Q: What does r2SCAN+rVV10 give for triclinic C16H26Cl2CoN2O2 (space group P-1)?
A: The electrons per atom (filled shells, C 2p) is 2.9, the band centre from the valence band top (filled shells, C 2p) is -5.32 eV, the electrons per atom (filled shells, O 2p) is 4.8, the band centre from the valence band top (filled shells, O 2p) is -5.51 eV, the electrons per atom (filled shells, Cl 3p) is 5.7 and the band centre from the valence band top (filled shells, Cl 3p) is -2.51 eV.

Q: What does r2SCAN meta-GGA give for non-crystalline (SiO2)0.655(SrO)0.215(B2O3)0.102(Al2O3)0.028 (remark: a learned potential made the glass)?
A: The static dielectric constant is 5.867.